First-principles data

- Pt2SnGeSe2 (P2_1), -3% biaxial strain in the (001) plane: hybrid DFT (HSE06) maximum first-shell Pt–neighbour separation r_max 2.652 Å, lattice strain Δd/d0 of the (001) planes 1.891 %